We ran r²SCAN+rVV10 on PuRb$_2$Se$_6$U (Fm$\bar{3}$m) and found that its reflectance trough wavelength is 630 nm and its R at the reflectance dip is 20 %.
When AuCoSc$_2$ (P4/mmm) is calculated with r²SCAN, the reflectance trough wavelength is 410 nm and the R at the reflectance dip is 39 %.
When Cs$_2$RbSb$_2$Sn (Ibam) is calculated with r²SCAN+rVV10, the reflectance trough wavelength is 610 nm and the R at the reflectance dip is 27 %.
We ran r²SCAN on Y6Pt5Ag (Immm) and found that its reflectance trough wavelength is 400 nm and its R at the reflectance dip is 26 %.
When CuRu$_2$Sc$_4$Zn (R$\bar{3}$m) is calculated with r²SCAN, the reflectance trough wavelength is 400 nm and the R at the reflectance dip is 40 %.
We ran r²SCAN on Y2RhSb (Amm2) and found that its reflectance trough wavelength is 630 nm and its R at the reflectance dip is 45 %.
We ran r²SCAN on NbRh$_4$Ti$_3$ (Pmma) and found that its reflectance trough wavelength is 480 nm and its R at the reflectance dip is 50 %.
When Mg$_5$Rh$_2$Y (Immm) is calculated with r²SCAN, the reflectance trough wavelength is 440 nm and the R at the reflectance dip is 52 %.
When full-Heusler AlCo$_2$Fe is calculated with r²SCAN, the reflectance trough wavelength is 430 nm and the R at the reflectance dip is 52 %.
We ran r²SCAN on TiV4Mn5 (P4/mmm) and found that its reflectance trough wavelength is 530 nm and its R at the reflectance dip is 47 %.
We ran r²SCAN on RuO2 (Pbcn) and found that its reflectance trough wavelength is 420 nm and its R at the reflectance dip is 23 %.
When Mo$_6$TaV$_2$ (P$\bar{1}$) is calculated with r²SCAN, the reflectance trough wavelength is 410 nm and the R at the reflectance dip is 55 %.
We ran r²SCAN on Ag$_4$Mg$_6$Y (P$\bar{6}$m2) and found that its reflectance trough wavelength is 550 nm and its R at the reflectance dip is 64 %.
When N$_8$NbY$_3$Zr$_3$ (R$\bar{3}$m) is calculated with r²SCAN, the reflectance trough wavelength is 670 nm and the R at the reflectance dip is 5 %.
When AuIr$_2$Ti$_2$ (P4/mbm) is calculated with r²SCAN, the reflectance trough wavelength is 460 nm and the R at the reflectance dip is 50 %.
We ran r²SCAN on CePt (Cmcm) and found that its reflectance trough wavelength is 730 nm and its R at the reflectance dip is 38 %.